DFT results

* ScZrSiP (Cmcm, #63): r²SCAN volume of the conventional unit cell (Z = 4) 295.2 Å³
* Y5Mg (P-6m2, #187): r2SCAN+SOC volume of the conventional unit cell 193.2 Å³, number of atoms in the cell 6
* Na3LuCl6 (R3): r²SCAN volume of the conventional unit cell (hexagonal axes, Z = 3) 765.1 Å³
* cubic double perovskite Ba2ZnWO6: r²SCAN volume of the conventional unit cell (40 atoms) 536.8 Å³
* LuBiTe3 (R3m): HSE06+D3 volume of the conventional unit cell (hexagonal axes, Z = 3) 471.1 Å³
* La2LuNi2 (Cmmm): r²SCAN volume of the conventional unit cell (Z = 2) 242.2 Å³
* Pd2GaAl2 (C2/m): HSE12s volume of the conventional unit cell 159.5 Å³, number of atoms in the cell 10
* antiperovskite Mg3AsN (Pm-3m): r²SCAN volume of the conventional unit cell (Z = 1) 74.30 Å³
* TiCo4Ga5 (P4/mmm): r²SCAN volume of the conventional unit cell 124.2 Å³, number of atoms in the cell 10
* Bi7Ni2Fe3O18 (P3, #143): r2SCAN+U volume of the conventional unit cell 388.2 Å³, number of atoms in the cell 30
* Li2CaC6P (R3m, #160): r2SCAN+rVV10 volume of the conventional unit cell (hexagonal axes, 30 atoms) 363.6 Å³
* HfZr3O8 (Amm2, #38): SevenNet-l3i5 (machine-learned potential) volume of the conventional unit cell 279.2 Å³, number of formula units Z 2
* MoW3Te8 (Pm, #6): PBE+D3(BJ) volume of the conventional unit cell (12 atoms) 294.9 Å³
* Tl2In3Br3I2 (C2/m, #12): r²SCAN volume of the conventional unit cell 787.4 Å³, number of formula units Z 2
* Mo5Re2Os (Pmm2, #25): r²SCAN volume of the conventional unit cell (8 atoms) 122.6 Å³
* rhombohedral Ba2BiTaO6: PET-OMAD-S+D3(BJ) (machine-learned potential) volume of the conventional unit cell (hexagonal axes, 30 atoms) 457.6 Å³